Computed values

compound  symmetry  system  method  remark  result
rubidium lithium arsenide Rb2LiAs  Cmcm  (010) facet, d_slab = 16.4 Å  rMS-RPBEl  -  theoretical smallest direct gap 0.333 eV
Mg3In7 intermetallic  C2/m  -  r2SCAN  -  ρ × λ (worst axis) 11.8 ×10⁻¹⁶ Ω m²
TiZn3/AlGaN2(0001) interface  -  -  r2SCAN with HSE06 band edges  this method failed its lab check  Ec − EF at the interface 1.54 eV; EF − Ev at the interface 2.64 eV
SrRh2Sn2 intermetallic  I4/mmm  (100) facet, d_slab = 6.6 Å  PET-OMAD-S (machine-learned potential)  -  specific surface energy 1.16 J m⁻²
Cu3NbSe4(100)/SrHfO3(101) stack  -  -  r2SCAN+rVV10  -  shortest nearest-neighbour distance across the interface 1.84 Å; interface dipole -0.539 eV
Ti2Cu3  I4/mmm  (103) surface, ending in half a plane of Cu over Ti, Cu and Cu  r2SCAN  -  outward displacement of the outermost Cu atoms relative to the slab centre -0.10 Å
Ba4CaCr4Cu2F28  C2  -  r2SCAN+U  -  energy above the convex hull 20 meV per atom; D_calc 4.50 g/cc
KInO2  R3m  on the lattice of KScO2  mBJ  -  theoretical band gap 4.58 eV